Simulation summary

KLiS in P4/nmm | r2SCAN | volume of the conventional unit cell (Z = 2): 129.2 Å³
BaAg$_{2}$SiS$_{4}$ in I-42m | r2SCAN | volume of the unit cell: 369.1 Å³ | number of atoms in the cell: 16
Li$_{2}$Ga in Cmcm | LDA | cell volume: 171.1 Å³ | number of atoms in the cell: 12 | volume per atom: 14.26 Å³
quartz-type GeO$_{2}$ | optB88-vdW | conventional cell volume: 122.6 Å³ | number of atoms in the cell: 9 | volume per atom: 13.62 Å³
RbK2H2F in I4/mmm, no. 139 | r2SCAN | volume of the conventional unit cell: 268.6 Å³ | number of atoms in the cell: 12
CuNiSn in P42/mmc | PBEsol | cell volume (Z = 2): 95.43 Å³
Ga5AlAs6 in P3m1 | PET-MAD-S 1.6 (machine-learned potential) | unit cell volume: 274.3 Å³ | number of formula units Z: 1 | volume per atom: 22.86 Å³
Eu$_{2}$YbNbO$_{6}$ in P2$_{1}$/c | r2SCAN | unit cell volume: 273.8 Å³ | number of formula units Z: 2
YPdAs in P6$_{3}$mc | WC | unit cell volume (6 atoms): 116.4 Å³ | volume per atom: 19.39 Å³
Al$_{7}$In in Fm-3m | PBEsol | volume of the conventional unit cell: 556.2 Å³ | number of formula units Z: 4
Sc8IrAu2 in C2/m | r2SCAN | volume of the conventional unit cell: 465.1 Å³ | number of formula units Z: 2 | volume per atom: 21.14 Å³
Ge2Si3 in R3m | PBE | volume of the conventional unit cell (hexagonal axes): 647.9 Å³ | number of formula units Z: 6
Pt$_{2}$B in P6$_{3}$/mmc | r²SCAN+rVV10 | cell volume: 75.84 Å³ | number of atoms in the cell: 6 | volume per atom: 12.64 Å³
MnFe$_{6}$Al$_{3}$ in P2$_{1}$/m | r2SCAN | unit cell volume (Z = 2): 250.6 Å³
ZrNi$_{3}$P$_{3}$ in I4/mmm | r2SCAN | conventional cell volume: 381.4 Å³ | number of atoms in the cell: 28 | volume per atom: 13.62 Å³
LaTiAs in P4/nmm | PBEsol | unit cell volume (6 atoms): 130.7 Å³ | volume per atom: 21.79 Å³
Cs$_{2}$PbHgF$_{6}$ in Fm-3m | r²SCANh | cell volume: 828.0 Å³ | number of formula units Z: 4
HfZr$_{2}$N$_{3}$ in P2/m | SevenNet-0 (machine-learned potential) | volume of the conventional unit cell: 145.2 Å³ | number of atoms in the cell: 12
Be$_{3}$Cd$_{2}$Zn$_{2}$Se$_{7}$ in R3m | r2SCAN | conventional cell volume (hexagonal axes, Z = 3): 919.9 Å³
SnCuPF in P4/mmm | PBEsol | unit-cell volume: 67.68 Å³ | number of formula units Z: 1
LiAl$_{5}$S$_{4}$Se$_{4}$ in P-42m | HSE06 | unit cell volume (Z = 1): 318.8 Å³ | volume per atom: 22.77 Å³
BaLaFeTiO$_{6}$ in F-43m | r²SCAN+U | conventional cell volume: 498.8 Å³ | number of formula units Z: 4
TaMn2Co3 in Cmmm | MACE-MPA-0 (machine-learned potential) | conventional cell volume: 308.0 Å³ | number of atoms in the cell: 24
ZrBr$_{2}$ in P6$_{3}$/mmc | HSE06+D3 | unit-cell volume (6 atoms): 140.3 Å³